Computed values

NaCrP₂O₇ in P2₁/c
functional: r2SCAN+U
largest sphere-integrated spin magnetisation: 2.41 μB
average spin splitting in the highest 1 eV of occupied states: 0.010 eV
average spin splitting in the lowest 1 eV of unoccupied states: 0.011 eV
energy by which the best altermagnetic configuration is favored over the best non-altermagnetic one: 0.1 meV per magnetic atom

K₂NaPaTe₄ in P2/m
functional: r2SCAN+rVV10
electron DOS mass m_de: 15 mₑ
300 K effective density of conduction-band states N_C: 1.5e+21 cm⁻³
energy separation between the two lowest conduction bands: 0.00 eV
hole effective mass m_h*: 2.6 mₑ
hole DOS mass m_dh: 3.7 mₑ
effective density of states in the valence band at 300 K: 1.8e+20 cm⁻³

Cs2AgSbBr6 double perovskite in Fm-3m
functional: HSE
calculated band gap E_g: 1.48 eV
measured: band gap 1.64 eV (double perovskite, indirect)

LiV3O4 in P4122
functional: r2SCAN+U
magnetic moment: 0.00 μB per atom

antiperovskite Sm₃TlC
functional: r²SCAN
main component V_zz of the EFG tensor at Tl: 0.00 ×10²¹ V/m²
main component V_zz of the EFG tensor at C: 0.00 ×10²¹ V/m²

C₂₀H₂₄CdCl₂N₈ in P1̄
functional: r2SCAN+rVV10 shifted to the HSE06 gap
photon energy hν at the 1 per micron onset of direct absorption: 3.78 eV
calculated absorption onset relative to the band gap: 0.01 eV
photon energy hν at the 10 per micron onset of direct absorption: 3.95 eV
direct-transition absorption coefficient α(589 nm): 0.00 per μm
ideal solar conversion efficiency of a 0.5 micron thick PV cell without phonon-assisted absorption: 0.3 %

amorphous Ti50Zr50 oxide
functional: r²SCAN
remark: a learned potential made the glass
static k value: 26.9

MnP-structured NiSi(011)/TiN(001) interface
functional: r2SCAN+rVV10
W_sep: 1.65 J/m^2
work of adhesion (lesser of the work of separation and twice the metal surface energy): 1.65 J/m^2
Young's contact angle: 94 °
interface spacing: 1.93 Å